DFT results

| Formula | Space group | Method | Result |
|---|---|---|---|
| P2TeSeS | C2/m | rev-vdW-DF2 | volume of the conventional unit cell (Z = 4) 467.0 Å³ |
| MgO | I4/m | MS1 | volume of the conventional unit cell 226.2 Å³; number of formula units Z 8 |
| NiPdCu2 | P4/mmm | DFT (r2SCAN) | volume of the conventional unit cell 48.44 Å³; number of atoms in the cell 4 |
| Pa3USb5 | P63/mcm | DFT (PBE) | volume of the conventional unit cell 475.9 Å³; number of formula units Z 2 |
| AuO2 | P42/mnm | DFT (r2SCAN) | volume of the conventional unit cell 70.86 Å³; number of atoms in the cell 6 |
| NiCo3Si8 | Cmmm | DFT (PBE) | volume of the conventional unit cell 312.3 Å³; number of atoms in the cell 24 |
| Mo2AuC | P63/mmc | DFT-LDA | volume of the conventional unit cell 107.8 Å³; number of formula units Z 2 |
| Co4PtAl5 | P4/mmm | SevenNet-l3i5 (machine-learned potential) | volume of the conventional unit cell 121.9 Å³; number of atoms in the cell 10 |
| Sc2Sn3N4 | P-3m1 | DFT (PBEsol) | volume of the conventional unit cell (9 atoms) 127.7 Å³ |
| SnPtS4 | P2/m | PET-OMat-S+D3(BJ) (machine-learned potential) | volume of the conventional unit cell 119.1 Å³; number of atoms in the cell 6; volume per atom 19.84 Å³ |
| Al6Ga2P7Sb | Cm | PBE+D3(BJ) | volume of the conventional unit cell 686.8 Å³; number of formula units Z 2 |
| HfSnS2Se2 | P-3m1 | HSE06+D3 | volume of the conventional unit cell (Z = 2) 295.4 Å³ |
| Y4O4S3 | Amm2 | hybrid DFT (HSE06) | volume of the conventional unit cell (22 atoms) 370.0 Å³ |
| Ca3Mg2RuO3 | P4/nmm | r²SCAN+rVV10 | volume of the conventional unit cell (Z = 2) 283.9 Å³; volume per atom 15.77 Å³ |
| CsZnBP2O8 | P-1 | DFT-LDA | volume of the conventional unit cell 354.5 Å³; number of formula units Z 2 |
| Y3C2 | R-3m | BEEF-vdW | volume of the conventional unit cell (hexagonal axes) 319.7 Å³; number of formula units Z 3 |